| crystal | space group | theory | volume of the unit cell [Å³] | number of atoms in the cell |
|---|---|---|---|---|
| Ti3CN2 | C2/m | DFT (r2SCAN) | 232.3 | 24 |